Simulation summary

Calculations on CdAlSbTe (Pmn21) with r²SCAN yield a unit cell volume (Z = 2) of 255.8 Å³.